crystal  symmetry  case  theory  remark  result
Sc2SnO5  Cmcm  -  DFT-r2SCAN  -  bulk modulus 167 GPa
ordered Mg$_{0.5}$Hg$_{0.5}$O  R$\bar{3}$m, no. 166  +1.2% uniaxial deformation along [0001]  vdW-DF-C09  -  calculated smallest direct gap 1.994 eV
silver aluminum oxide  P6$_3$/mmc, no. 194  +1% uniaxial deformation along [0001]  GLLB-SC  -  calculated smallest direct gap 3.403 eV
AuSb  Cmcm  -  r2SCAN+rVV10  -  calculated band gap with spin-orbit coupling 0.00 eV
thallium(I) chloride  Pm$\bar{3}$m, no. 221  -  the study of doping limits (r2SCAN+rVV10, against HSE06's band edges)  -  p-type doping limit above the valence-band top 0.01 eV; n-type doping limit below the conduction-band bottom 0.23 eV
Mn2Ga5  P4/mbm  -  DFT-r2SCAN  -  bulk modulus 84 GPa
Ni8Si  I4/mmm  -  MACE-MPA-0 (machine-learned potential)  -  volume 10.8 Å³/atom
Ca$_2$NiRh$_4$Sb$_3$ (calcium nickel rhodium antimonide)  P$\bar{4}$m2, no. 115  -  DFT-r2SCAN  -  electrons per atom (filled shells, Ni 3d) 8.8; band centre from the Fermi level (filled shells, Ni 3d) -1.76 eV; electrons per atom (filled shells, Rh 4d) 8.6; band centre from the Fermi level (filled shells, Rh 4d) -2.71 eV; electrons per atom (filled shells, Sb 5s) 1.6; band centre from the Fermi level (filled shells, Sb 5s) -10.39 eV
Hf-Mo compound HfMo$_3$  P4/mmm, no. 123  -  DFT-PBEsol  -  lowest optical phonon at the zone centre (negative if imaginary) 149.9 cm⁻¹; resistivity from phonons at 300 K (in the basal plane) 6.112 μΩ cm; resistivity from phonons at 300 K (along c) 6.203 μΩ cm; electron-phonon coupling constant λ 0.342; electrons' mean free path at 300 K 11.89 nm
Ca$_5$Rh$_{19}$P$_{12}$ (calcium rhodium phosphide)  P$\bar{6}$2m, no. 189  -  DFT-r2SCAN  -  calculated band gap 0.00 eV
CdInICl$_2$  P2$_1$/m, no. 11  -  r2SCAN + SOC  -  valence spin splitting 0.00 meV; valence spin splitting coefficient α 0.00 eV Å; conduction spin splitting 0.00 meV; conduction spin splitting coefficient α 0.00 eV Å
yttrium disilicide  P6/mmm, no. 191  at T = 300 K  DFT-r2SCAN  metallic, and in good metals electrons carry most of the heat; the lattice part leaves out scattering by electrons, so may be too high  lattice thermal conductivity (a) 3.2 W/(m K); lattice thermal conductivity (b) 3.2 W/(m K); lattice thermal conductivity (c) 2.7 W/(m K)
cubic RbCaF$_3$ (110)/rhombohedral CuInO$_2$ (01$\bar{1}$2) interface  -  -  r2SCAN+rVV10 with HSE06 band edges  -  valence offset (film less substrate) -4.53 eV; conduction offset (film less substrate) 2.50 eV
HfO(SO4)  C2/c  -  DFT-r2SCAN  -  distance to the next valence band 0.07 eV
SrPtRuO$_6$ (strontium platinum ruthenium oxide)  P312, no. 149  -  DFT-r2SCAN  -  vibrational free energy (50 K) 63 meV/atom; vibrational free energy (100 K) 61 meV/atom; vibrational free energy (200 K) 51 meV/atom; vibrational free energy (298 K) 33 meV/atom; vibrational free energy (600 K) -59 meV/atom; vibrational free energy (1000 K) -237 meV/atom
Y$_3$Mg$_3$PdGe$_2$ (yttrium magnesium palladium germanide)  P$\bar{6}$2m, no. 189  -  DFT-r2SCAN  -  plasma energy 2.4 eV; root mean square Fermi speed 0.42 ×10⁶ m/s; coupling weighted logarithmic mean phonon energy 17 meV; coupling weighted root mean square phonon energy 20 meV; lambda times mean square phonon energy 77 meV²; phonon energy below which half of lambda lies 18 meV